DFT results

With DFT (PBEsol), we obtain for Ba2Au3Pb (Pmm2) (on the lattice of Ba2Au3Ge) a lowest q = 0 optical phonon frequency ν_opt (minus sign if imaginary) of 26.62 cm-1.